When monoclinic Sr₆TeSe₃S₂ (C2/m) (at 300 K) is calculated with r²SCAN+rVV10, the median phonon MFP for thermal transport is 39 nm, the median group velocity of heat-carrying phonons is 2.2 km/s and the median τ_ph (heat carriers) is 17 ps.

We ran r2SCAN on half-Heusler PtTbSb (at 600 K) and found that its median phonon MFP for thermal transport is 11 nm, its median group velocity of heat-carrying phonons is 1.8 km/s and its median τ_ph (heat carriers) is 5.4 ps.

We ran r2SCAN on rhombohedral aluminium nitride (AlN) (R3m) (at 300 K) and found that its median phonon MFP for thermal transport is 170 nm, its median group velocity of heat-carrying phonons is 6.0 km/s and its median τ_ph (heat carriers) is 28 ps.

When orthorhombic ZrGeSeS₃ (Cmc2₁) (at 600 K) is calculated with r²SCAN+rVV10, the median phonon MFP for thermal transport is 23 nm, the median group velocity of heat-carrying phonons is 2.3 km/s and the median τ_ph (heat carriers) is 8.8 ps.

When monoclinic ordered Sr₀.₇₅Ca₀.₂₅SnO₃ (Pm) (at 600 K) is calculated with r2SCAN, the median phonon MFP for thermal transport is 18 nm, the median group velocity of heat-carrying phonons is 3.4 km/s and the median τ_ph (heat carriers) is 4.3 ps.

We ran r2SCAN on tetragonal Hf-Zr-Ni-Bi compound Hf₂ZrNi₄Bi₄ (I-42m) (at 600 K) and found that its median phonon MFP for thermal transport is 46 nm, its median group velocity of heat-carrying phonons is 2.1 km/s and its median τ_ph (heat carriers) is 21 ps.

We ran r2SCAN on CaSeO3 (Pnma) (at 300 K) and found that its median phonon MFP for thermal transport is 20 nm, its median group velocity of heat-carrying phonons is 2.5 km/s and its median τ_ph (heat carriers) is 7.3 ps.

When Cs2MoSe4 (Pnma) (at 300 K) is calculated with r²SCAN+rVV10, the median phonon MFP for thermal transport is 9.6 nm, the median group velocity of heat-carrying phonons is 1.2 km/s and the median τ_ph (heat carriers) is 7.0 ps.

We ran r²SCAN+rVV10 on tetragonal BiCa₂Sr₂SbO (I4mm) (at 600 K) and found that its median phonon MFP for thermal transport is 18 nm, its median group velocity of heat-carrying phonons is 2.4 km/s and its median τ_ph (heat carriers) is 7.6 ps.

We ran r²SCAN+U on tetragonal BiFeO₄ (bismuth iron oxide) (I4₁md) (at 300 K) and found that its median phonon MFP for thermal transport is 48 nm, its median group velocity of heat-carrying phonons is 2.8 km/s and its median τ_ph (heat carriers) is 15 ps.

We ran r2SCAN on alpha-AlCaBaF₇ (at 300 K) and found that its median phonon MFP for thermal transport is 14 nm, its median group velocity of heat-carrying phonons is 2.3 km/s and its median τ_ph (heat carriers) is 5.3 ps.

We ran r²SCAN+rVV10 on cubic ordered In₀.₁₂₅Ga₀.₈₇₅Sb (F-43m) (at 300 K) and found that its median phonon MFP for thermal transport is 320 nm, its median group velocity of heat-carrying phonons is 2.2 km/s and its median τ_ph (heat carriers) is 160 ps.

When tetragonal ordered MgSn₀.₅Ge₀.₅P₂ (I-4) (at 300 K) is calculated with r2SCAN, the median phonon MFP for thermal transport is 210 nm, the median group velocity of heat-carrying phonons is 2.9 km/s and the median τ_ph (heat carriers) is 68 ps.

When tetragonal barium aluminum sulfide (BaAl₂S₄) (P4/nbm) (at 600 K) is calculated with r²SCAN+rVV10, the median phonon MFP for thermal transport is 7.6 nm, the median group velocity of heat-carrying phonons is 2.8 km/s and the median τ_ph (heat carriers) is 2.6 ps.

We ran r2SCAN on trigonal SnLaSbO₆ (P312) (at 300 K) and found that its median phonon MFP for thermal transport is 32 nm, its median group velocity of heat-carrying phonons is 2.8 km/s and its median τ_ph (heat carriers) is 12 ps.

We ran r2SCAN on triclinic InAsO₄·H₂O (P-1) (at 300 K) and found that its median phonon MFP for thermal transport is 30 nm and its median group velocity of heat-carrying phonons is 2.7 km/s.